With r2SCAN, we obtain for tetragonal InAg2BS4 in I-4, #82 a Cv(50 K) of 61.6 J/(mol K), a Cv(100 K) of 103.2 J/(mol K), a Cv(200 K) of 152.0 J/(mol K), a Cv(298 K) of 172.8 J/(mol K), a Cv(600 K) of 192.0 J/(mol K) and a Cv(1000 K) of 196.8 J/(mol K).

Calculations on tetragonal magnesium iridium zinc boride (Mg2Ir5ZnB2) in P4/mbm, #127 with r2SCAN yield a Cv(50 K) of 58 J/(mol K), a Cv(100 K) of 128 J/(mol K), a Cv(200 K) of 191 J/(mol K), a Cv(298 K) of 217 J/(mol K), a Cv(600 K) of 240 J/(mol K) and a Cv(1000 K) of 246 J/(mol K).

With r2SCAN, we obtain for rock-salt MgSe a Cv(50 K) of 13.2 J/(mol K), a Cv(100 K) of 31.6 J/(mol K), a Cv(200 K) of 43.8 J/(mol K), a Cv(298 K) of 47.0 J/(mol K), a Cv(600 K) of 49.2 J/(mol K) and a Cv(1000 K) of 49.6 J/(mol K). In the lab, it shows a heat capacity of 47.98 J/(mol K) (rock salt, 298 K).

With r²SCAN+rVV10, we obtain for triclinic InPSe2S2 in P1, #1 a Cv(50 K) of 48.0 J/(mol K), a Cv(100 K) of 84.0 J/(mol K), a Cv(200 K) of 119.4 J/(mol K), a Cv(298 K) of 133.2 J/(mol K), a Cv(600 K) of 145.2 J/(mol K) and a Cv(1000 K) of 148.2 J/(mol K).

With r2SCAN, we obtain for monoclinic bismuth zinc tin oxide (Bi2ZnSnO6) in P21/c, #14 a Cv(50 K) of 52 J/(mol K), a Cv(100 K) of 108 J/(mol K), a Cv(200 K) of 178 J/(mol K), a Cv(298 K) of 209 J/(mol K), a Cv(600 K) of 238 J/(mol K) and a Cv(1000 K) of 245 J/(mol K).

With r2SCAN, we obtain for MgPd5P in P4/mmm a Cv(50 K) of 46.9 J/(mol K), a Cv(100 K) of 107.1 J/(mol K), a Cv(200 K) of 151.2 J/(mol K), a Cv(298 K) of 163.1 J/(mol K), a Cv(600 K) of 171.5 J/(mol K) and a Cv(1000 K) of 173.6 J/(mol K).

With r2SCAN, we obtain for trigonal Th2N2Se in P-3m1, #164 a Cv(50 K) of 30.5 J/(mol K), a Cv(100 K) of 62.5 J/(mol K), a Cv(200 K) of 93.5 J/(mol K), a Cv(298 K) of 107.0 J/(mol K), a Cv(600 K) of 119.5 J/(mol K) and a Cv(1000 K) of 123.0 J/(mol K).

Calculations on hexagonal La2Si3O9 in P63/m, #176 with r2SCAN yield a Cv(50 K) of 42 J/(mol K), a Cv(100 K) of 102 J/(mol K), a Cv(200 K) of 185 J/(mol K), a Cv(298 K) of 237 J/(mol K), a Cv(600 K) of 307 J/(mol K) and a Cv(1000 K) of 332 J/(mol K).

With r2SCAN, we obtain for monoclinic OsSbTe in P21/c, #14 a Cv(50 K) of 20.4 J/(mol K), a Cv(100 K) of 49.2 J/(mol K), a Cv(200 K) of 66.9 J/(mol K), a Cv(298 K) of 71.1 J/(mol K), a Cv(600 K) of 73.8 J/(mol K) and a Cv(1000 K) of 74.4 J/(mol K).

With r²SCAN+U, we obtain for MgGaMoO4 in Imma a Cv(50 K) of 10.5 J/(mol K), a Cv(100 K) of 41.3 J/(mol K), a Cv(200 K) of 97.3 J/(mol K), a Cv(298 K) of 129.5 J/(mol K), a Cv(600 K) of 161.0 J/(mol K) and a Cv(1000 K) of 169.4 J/(mol K).

Calculations on C2H12FeN10O6 in P-1 with r²SCAN+rVV10 yield a Cv(50 K) of 59 J/(mol K), a Cv(100 K) of 143 J/(mol K), a Cv(200 K) of 254 J/(mol K), a Cv(298 K) of 341 J/(mol K), a Cv(600 K) of 515 J/(mol K) and a Cv(1000 K) of 623 J/(mol K).

With r2SCAN, we obtain for trigonal palladium zirconium fluoride (PdZrF6) in P-31c, #163 a Cv(50 K) of 41.6 J/(mol K), a Cv(100 K) of 92.0 J/(mol K), a Cv(200 K) of 147.2 J/(mol K), a Cv(298 K) of 170.4 J/(mol K), a Cv(600 K) of 191.2 J/(mol K) and a Cv(1000 K) of 196.0 J/(mol K).